First-principles data

## Ru3P2 (P-4m2)
r2SCAN meta-GGA results
theoretical band-gap energy: 0.00 eV

## dihafnium sulfide (Hf2S) (P6_3/mmc, no. 194), biaxially strained by +1.5% in the (0001) plane
HSE06 hybrid DFT results
theoretical band-gap energy: 0.00 eV

## Cs2Nb3O5Cl7 (C2/c)
HSE06 hybrid DFT results
theoretical band-gap energy: 3.71 eV

## Hg3 Mg1 Se4 (P-43m, no. 215), start: HSE06
G0W0@HSE06 with spin-orbit coupling results
theoretical band-gap energy: 0.92 eV

## Na2UPuBr8 (P2/m)
r2SCAN+U results
theoretical band-gap energy: 0.41 eV

## P1 Rh1 S1 (P2_13, no. 198)
HSE06 hybrid DFT results
theoretical band-gap energy: 2.23 eV

## Zr2TaSiC4 (P3m1), +1.5% biaxial strain in the (11-20) plane
HSE06 hybrid DFT results
theoretical band-gap energy: 0.00 eV

## orthorhombic calcium bromide
HSE06 hybrid DFT results
theoretical band-gap energy: 5.83 eV